Calculated properties

| Formula | Symmetry | Method | Remark | Result |
|---|---|---|---|---|
| Hg2NaF8 | C2/m | r2SCAN+rVV10 | - | sizes of spin moments (with spin-orbit coupling, Hg) 0.16 μB |
| ZrCs2Br3Cl3 | P1 | LDA | doubtful | hole mass (harmonic mean over directions) 1.410 m_e |